According to r2SCAN+U, NiTa₂O₆ (nickel tantalate) [P4₂/mnm, #136] has a mass density of 8.41 g/cm³ and a signed distance to the hull of all other phases (positive above) of -35 meV atom⁻¹.
According to r2SCAN+rVV10, C3HBN [P-3m1] has a mass density of 2.16 g/cm³, a signed distance to the hull of all other phases (positive above) of 18 meV atom⁻¹ and an energy of cohesion of 6.60 eV per atom.
At the r2SCAN+rVV10 level, a-HfYSiON (18.6 at.% Hf, 14.5 at.% Y, 4.1 at.% Si, 54.7 at.% O and 8.2 at.% N) (remark: a learned potential made the glass) shows a ρ of 7.22 g/cm³.
According to DFT-r2SCAN, HfNi6Si [P4/mmm] has a mass density of 10.09 g/cm³, a signed distance to the hull of all other phases (positive above) of 24 meV atom⁻¹, an energy of cohesion of 5.31 eV per atom and a total density of states (TDOS) at EF of 0.29 per eV per atom.
At the DFT-r2SCAN level, AuS (gold monosulfide) [Cccm, #66] shows a mass density of 6.47 g/cm³, a signed distance to the hull of all other phases (positive above) of 51 meV atom⁻¹ and an energy of cohesion of 3.26 eV per atom.
At the DFT-r2SCAN level, Ba2LaYPd4 [P2/c] shows a mass density of 6.95 g/cm³, a signed distance to the hull of all other phases (positive above) of 27 meV atom⁻¹, an energy of cohesion of 4.28 eV per atom and a total density of states (TDOS) at EF of 0.63 per eV per atom.
According to r2SCAN+U, Gd₂CuO₄ (gadolinium cuprate) [I4/mmm, #139] has a mass density of 8.20 g/cm³ and a signed distance to the hull of all other phases (positive above) of 8 meV atom⁻¹.
According to DFT-r2SCAN, ordered Mg₀.₄Zn₀.₄Cd₀.₂S₀.₄Te₀.₆ [Cm, #8] has a mass density of 4.441 g/cm³, a ⟨dNN⟩ of 2.516 angstrom, a length of lattice vector a of 22.33 angstrom, a b of 4.261 angstrom, a c of 6.017 angstrom and a ∠(a, c) of the conventional cell of 105.2 deg.
According to DFT-r2SCAN, Pb₂Zr₁₁N₁₀ [C2/m, #12] has a mass density of 7.98 g/cm³, a signed distance to the hull of all other phases (positive above) of 30 meV atom⁻¹, an energy of cohesion of 6.75 eV per atom and a total density of states (TDOS) at EF of 0.22 per eV per atom.
At the r2SCAN+U level, MgNiZrO₄ [Pmma, #51] shows a mass density of 4.93 g/cm³ and a signed distance to the hull of all other phases (positive above) of 58 meV atom⁻¹.
According to r2SCAN+U, Mo₃O₄(OH)₂ [P2₁/c, #14] has a mass density of 5.77 g/cm³.
According to DFT-r2SCAN, Pt₂Sc₂O₇ [Fd-3m, #227] has a mass density of 8.20 g/cm³, a signed distance to the hull of all other phases (positive above) of -57 meV atom⁻¹ and an energy of cohesion of 5.72 eV per atom.
At the DFT-r2SCAN level, ordered Ba₀.₅Sr₀.₅Nb₂O₆ [P4/mmm, #123] shows a mass density of 5.21 g/cm³.
At the r2SCAN+rVV10 level, amorphous Ge16As11Se73 (remark: a learned potential made the glass) shows a ρ of 4.275 g/cm³, a modulus of elasticity in tension of 14.307 GPa, a mean coordination number of 2.431, an average bond distance of 2.389 angstrom and an energy of formation of -0.096 eV per atom.
At the DFT-r2SCAN level, Co7Pd [P-6m2] shows a mass density of 9.54 g/cm³, an energy of cohesion of 4.59 eV per atom and a total density of states (TDOS) at EF of 0.84 per eV per atom.
At the DFT-r2SCAN level, ScPdGa [Pnma] shows a mass density of 7.10 g/cm³, a signed distance to the hull of all other phases (positive above) of -45 meV atom⁻¹, an energy of cohesion of 4.55 eV per atom and a total density of states (TDOS) at EF of 0.45 per eV per atom.
According to a learned potential, amorphous aluminum silicon magnesium titanium oxide (Si/(Al+Si+Mg+Ti) = 0.29, Mg/(Al+Si+Mg+Ti) = 0.17, Ti/(Al+Si+Mg+Ti) = 0.05) has a ρ of 2.683 g/cm³, a number density of atoms of 78.452 atoms/nm³ and a mean coordination of the cations of 4.324.
At the r2SCAN+rVV10 level, BaAu₂Bi₄ [P4₂/mnm, #136] shows a mass density of 11.03 g/cm³, a signed distance to the hull of all other phases (positive above) of 68 meV atom⁻¹, an energy of cohesion of 3.20 eV per atom and a total density of states (TDOS) at EF of 0.47 per eV per atom.
According to r2SCAN+U, LiMn2(PO4)2·2H2O [P1] has a mass density of 3.01 g/cm³ and a signed distance to the hull of all other phases (positive above) of 19 meV atom⁻¹.
At the DFT-r2SCAN level, Zr₂V₂W₃ [R-3m, #166] shows a mass density of 11.91 g/cm³, a ⟨dNN⟩ of 2.642 angstrom, a length of lattice vector a of 4.594 angstrom, a c of 19.12 angstrom and an avg. NN distance at the Zr site (14 neighbors) of 2.983 angstrom.
At the r2SCAN+U level, LiTiVO₄ [P4₃, #78] shows a mass density of 3.85 g/cm³ and a signed distance to the hull of all other phases (positive above) of -6 meV atom⁻¹.
At the DFT-r2SCAN level, Hf₂CN [R-3m, #166] shows a mass density of 13.19 g/cm³, a signed distance to the hull of all other phases (positive above) of 9 meV atom⁻¹, an energy of cohesion of 7.84 eV per atom and a total density of states (TDOS) at EF of 0.22 per eV per atom.
At the DFT-r2SCAN level, CaCd₄S₅ [P3m1, #156] shows a mass density of 4.08 g/cm³, a signed distance to the hull of all other phases (positive above) of 77 meV atom⁻¹ and an energy of cohesion of 3.18 eV per atom.
At the DFT-HSE06 level, antifluorite magnesium silicide (uniaxial [001] strain of -3.6%) shows a mass density of 2.059 g/cm³, a ⟨dNN⟩ of 2.720 angstrom, a smallest first-neighbour distance of silicon of 2.720 angstrom, a distance from Si to its farthest first-shell neighbor of 2.720 angstrom and an average Poisson strain of 0.626 %. Measurements on unstrained Mg2Si (Fm-3m) find a density of 1.95 g/cm³.